{"formula": "Y6ZnS5", "sg": "C2/m", "xc": "r2SCAN", "reflectance (450 nm) [%]": 36, "reflectance (550 nm) [%]": 48, "reflectance (633 nm) [%]": 52, "reflectance (650 nm) [%]": 53}
{"formula": "rhombohedral BaRh12P6", "sg": "R-3m", "xc": "r2SCAN", "reflectance (450 nm) [%]": 47, "reflectance (550 nm) [%]": 48, "reflectance (633 nm) [%]": 49, "reflectance (650 nm) [%]": 49}
{"formula": "tetragonal Pt2Sn", "sg": "I4/mmm", "xc": "r2SCAN", "reflectance (450 nm) [%]": 52, "reflectance (550 nm) [%]": 55, "reflectance (633 nm) [%]": 55, "reflectance (650 nm) [%]": 54}
{"formula": "monoclinic Y4SbAs2Se", "sg": "P2/m", "xc": "r2SCAN+rVV10", "reflectance (450 nm) [%]": 34, "reflectance (550 nm) [%]": 32, "reflectance (633 nm) [%]": 30, "reflectance (650 nm) [%]": 30}
{"formula": "tetragonal Au7GaBi2", "sg": "P-4m2", "xc": "r2SCAN", "reflectance (450 nm) [%]": 61, "reflectance (550 nm) [%]": 67, "reflectance (633 nm) [%]": 70, "reflectance (650 nm) [%]": 71}
{"formula": "orthorhombic NiPd2Te2", "sg": "Ibam", "xc": "r2SCAN", "reflectance (450 nm) [%]": 51, "reflectance (550 nm) [%]": 58, "reflectance (633 nm) [%]": 61, "reflectance (650 nm) [%]": 61}
{"formula": "Sc4GaS3", "sg": "I4/mmm", "xc": "r2SCAN", "reflectance (450 nm) [%]": 37, "reflectance (550 nm) [%]": 42, "reflectance (633 nm) [%]": 46, "reflectance (650 nm) [%]": 46}
{"formula": "tetragonal LiSc2SnO", "sg": "P4/mmm", "xc": "r2SCAN", "reflectance (450 nm) [%]": 39, "reflectance (550 nm) [%]": 39, "reflectance (633 nm) [%]": 40, "reflectance (650 nm) [%]": 40}
{"formula": "hexagonal ordered Ba0.5Sr0.5Pd2Sn", "sg": "P-6m2", "xc": "r2SCAN", "reflectance (450 nm) [%]": 39, "reflectance (550 nm) [%]": 46, "reflectance (633 nm) [%]": 53, "reflectance (650 nm) [%]": 56}
{"formula": "Zr2PtZn", "sg": "Amm2", "xc": "r2SCAN", "reflectance (450 nm) [%]": 47, "reflectance (550 nm) [%]": 55, "reflectance (633 nm) [%]": 59, "reflectance (650 nm) [%]": 59}
{"formula": "cubic HfRuIrIn", "sg": "F-43m", "xc": "r2SCAN", "reflectance (450 nm) [%]": 42, "reflectance (550 nm) [%]": 47, "reflectance (633 nm) [%]": 55, "reflectance (650 nm) [%]": 55}
{"formula": "NaAg2Cd4", "sg": "I4/mmm", "xc": "r2SCAN", "reflectance (450 nm) [%]": 75, "reflectance (550 nm) [%]": 75, "reflectance (633 nm) [%]": 80, "reflectance (650 nm) [%]": 80}